DFT results

SnLa4Sb2Te [No. 119] by r2SCAN+rVV10 → interband ε2 (3 eV) 9.9, interband ε2 (5 eV) 8.1